Calculated properties

compound, symmetry, functional, result
BaP2Cr2O8, P1, PBE+U, volume of the conventional unit cell (13 atoms) 199.5 Å³; volume per atom 15.35 Å³
Ge3Sn3N8, Pm, PET-OMat-S (machine-learned potential), volume of the conventional unit cell 208.0 Å³; number of formula units Z 1
Bi₈Se₃Te, P3m1, r2SCAN+D3(BJ), unit cell volume 381.4 Å³; number of formula units Z 1
ZrSiS, P4/nmm, r²SCAN, unit cell volume 102.6 Å³; number of atoms in the cell 6
ordered InSbTe₁.₅S₀.₅Se, Pm, SCAN+rVV10, unit cell volume (10 atoms) 321.2 Å³
YLiSe₂, R-3m, optB88-vdW, cell volume V (hexagonal axes) 278.6 Å³; number of atoms in the cell 12
BiBa₃O, Pm-3m, WC, unit cell volume 155.9 Å³; number of atoms in the cell 5
CoTe₂, C2/m, r2SCAN+rVV10, cell volume 388.4 Å³; number of formula units Z 6